Simulation summary

At the MS1 level, Sc8Ru6CoRh (Cmmm) (+4.5% uniaxial strain along [010]) shows a calculated band gap of 0.00 eV.
At the r2SCAN+U level, NaMo2O4 (C2/c) shows a volume of 13.2 Å³ per atom.
According to r2SCAN, ordered Pd2Ge0.5Si0.5 (Pnma, no. 62) has a plasma frequency of 3.60 eV, a rms Fermi velocity of 6.18 ×10⁵ m/s, a resistivity times mean free path of 24.7 ×10⁻¹⁶ Ω m², a lowest plasma frequency of 3.55 eV, a highest plasma frequency of 3.68 eV and a resistivity times mean free path along best axis of 23.3 ×10⁻¹⁶ Ω m².
At the r2SCAN level, ErRu2Si2 (I4/mmm, no. 139) shows a shear modulus of 86.1 GPa, a Young's modulus of 220 GPa, a Poisson ratio of 0.28, a density of 8.68 g/cm³, a hydrostatic bulk modulus of 166 GPa and a universal anisotropy index of 0.23.
At the r2SCAN+rVV10 level, a-Si-Y-O-N (cation ratio Si:Y = 90:10, N/(N+O) = 0.63) (remark: a learned potential made the glass) shows a density of 3.036 g/cm³, a Young's modulus of 158.890 GPa, a mean coordination of the cations of 4.184, a mean bond length of 1.798 Å and a formation energy of -1.772 eV/atom.
At the r2SCAN level, Ba2La4Nb2O13 (P-1, no. 2) shows a formation energy of -3.42 eV per atom.
According to PBEsol, BeZn4Se2Te3 (Cm, no. 8) has a volume of 24.4 Å³ per atom.
According to r2SCAN+U, SrZn2MnF8 (I-4, no. 82) has an effective density of valence states at 300 K of 1.2e+21 per cm³, a distance to the next valence band of its spin of 0.06 eV and a distance to the valence top of the other spin of 1.21 eV.
At the r2SCAN level, BaAg2Ga (R-3m, no. 166) shows a density of states within about 0.2 eV of the Fermi level of 0.528 states/eV per atom, a mean Fermi velocity of 5.845 10⁵ m/s, a Drude plasma energy (mean over directions) of 5.082 eV, a Drude plasma energy (in the basal plane) of 6.078 eV, a resistivity times mean free path, ρλ (mean over directions) of 15.79 10⁻¹⁶ Ω m² and a resistivity times mean free path, ρλ (in the basal plane) of 11.35 10⁻¹⁶ Ω m².
According to r2SCAN, MgScVS4 (Imma, no. 74) has an electron effective mass of 1.20 electron masses.
At the r2SCAN with spin–orbit coupling level, holes in calcium selenate (CaSeO4) (I41/a, no. 88) (remark: The holes are so heavy that they may hop rather than move in bands, which the calculation assumes) shows a Seebeck coefficient at 600 K (doping 1e+18 per cm³) of 866 μV/K, a Seebeck coefficient at 600 K (doping 1e+19 per cm³) of 667 μV/K, a Seebeck coefficient at 600 K (doping 1e+20 per cm³) of 469 μV/K and a Seebeck coefficient at 600 K (doping 1e+21 per cm³) of 270 μV/K.
At the WC level, Ag3Sn (Pmm2) (remark: doubtful) shows a mean Fermi velocity of 9.504 10⁵ m/s.
According to r2SCAN, GdRuC2 (Cmcm, no. 63) has an electrons per atom (filled shells, Gd 5d) of 1.9, a band centre from the Fermi level (filled shells, Gd 5d) of -3.27 eV, an electrons per atom (filled shells, Gd 4f) of 7.1, a band centre from the Fermi level (filled shells, Gd 4f) of -4.83 eV, an electrons per atom (filled shells, Ru 4d) of 7.0 and a band centre from the Fermi level (filled shells, Ru 4d) of -2.73 eV.
According to r2SCAN+rVV10 shifted to the HSE06 gap, ZnMnTe2 (P-4m2, no. 115) has a refractive index at long wavelengths of 2.64, an electronic permittivity of 6.97, a refractive index at 589 nm of 2.90, a birefringence at long wavelengths of 0.017, a birefringence at 589 nm of 0.039 and an onset of direct absorption at 1 per μm of 2.65 eV.
At the r2SCAN level, Ba9Pd6O2 (R-3, no. 148) shows a magnetic moment of 0.00 μB per atom.
At the r2SCAN level, Ca4AgAu3 (I4/mmm) shows a wavelength (dip in reflectance) of 630 nm and a reflectance (dip in reflectance) of 49 %.
According to r2SCAN, Ag6SbF12 (R-3, no. 148) (remark: may be too low, without LO-TO splitting) has a highest phonon frequency of 623 cm-1.
According to r2SCAN with HSE06 band edges, Cl on O's site in LaNbO4 (I41/a) (remark: further charges may be stable) has a zero phonon line (hole capture at charge 0) of 4.10 eV, a relaxation energy (hole capture at charge 0) of 0.99 eV, a mean phonon energy (hole capture at charge 0) of 69 meV, a lower bound on the Huang Rhys factor (hole capture at charge 0) of 14.4 and an emission peak if radiative (hole capture at charge 0) of 3.11 eV.
At the HSE06 level, Pb4Si7C (P3m1, no. 156) shows a formation energy of 0.72 eV per atom.
According to r2SCAN, TaRuIrPt (Pmmm, no. 47) has a resistivity times mean free path along worst axis of 15.3 ×10⁻¹⁶ Ω m².
According to r2SCAN, Zn2TiON2 (Cmc21, no. 36) has a largest Pockels coefficient of 4.35 pm/V, a largest n3r of 54.1 pm/V and a largest n3r over the permittivity along the field of 4.82 pm/V.
At the r2SCAN+rVV10 level, tricalcium arsenate (Ca3(AsO4)2) (P21/c, no. 14) shows a shear modulus of 31 GPa and a Young's modulus of 80 GPa.
According to HSE06, ordered In0.25Al0.75N (R3m, no. 160) (+2.4% biaxial strain in the (0001) plane) has a calculated smallest direct gap of 2.538 eV.
According to r2SCAN+rVV10, C6H8Li2O10S2 (P-1, no. 2) has a distance to the next valence band of 0.02 eV.